Computed values

Compound; Symmetry; Functional; Volume of the conventional unit cell [Å³]; Number of atoms in the cell; Volume per atom [Å³]
rutile TiO2; P42/mnm; SevenNet-l3i5+D3(BJ) (machine-learned potential); 63.09; 6; 10.51